First-principles data

With DFT-r2SCAN, we obtain for Pd9MnCr2 (P4/mmm) a compression modulus of 168 GPa.
Calculations on In3PAs2 (Imm2) with DFT-PBEsol yield a compression modulus of 59 GPa.
Calculations on YIr2Si (I41/amd) with DFT-r2SCAN yield a compression modulus of 189 GPa.
With DFT-PBEsol, we obtain for PdNb2 (Fmmm) a compression modulus of 202 GPa.